Calculated properties

SrNbO3 (space group P21/c, #14) / DFT (r2SCAN) / cell volume V: 264.4 Å³ / number of atoms in the cell: 20
rutile CrO2 (space group P42/mnm, #136) / DFT (PBEsol) / unit cell volume (Z = 2): 55.68 Å³
Tl2YUSe4 (space group P2/m, #10) / r²SCAN+rVV10 / cell volume: 234.5 Å³ / number of formula units Z: 1
YNi2B6 (space group Immm, #71) / DFT (r2SCAN) / conventional cell volume: 161.5 Å³ / number of formula units Z: 2
Tl2AgInF6 (space group Fm-3m, #225) / DFT (r2SCAN) / cell volume V: 702.8 Å³ / number of formula units Z: 4
cubic Cu3N / r²SCAN-L / cell volume (4 atoms): 55.28 Å³
WOs4 (space group Cmcm, #63) / DFT (r2SCAN) / unit cell volume: 287.8 Å³ / number of formula units Z: 4
ordered Al0.5InGa0.5O3 (space group R3, #146) / DFT-LDA / unit-cell volume (hexagonal axes): 318.3 Å³ / number of atoms in the cell: 30
NiIn2 (space group Fm-3m, #225) / DFT (r2SCAN) / volume of the conventional unit cell: 234.2 Å³ / number of atoms in the cell: 12 / volume per atom: 19.52 Å³
Cs2AgCl7 (space group I4/mmm, #139) / DFT (PBEsol) / cell volume V: 594.3 Å³ / number of formula units Z: 2 / volume per atom: 29.71 Å³
NbW4V5 (space group P4/mmm, #123) / r²SCAN+rVV10 / volume of the conventional unit cell: 145.5 Å³ / number of formula units Z: 1
ZrAuZn2 (space group Fm-3m, #225) / SCAN+rVV10 / cell volume (16 atoms): 255.0 Å³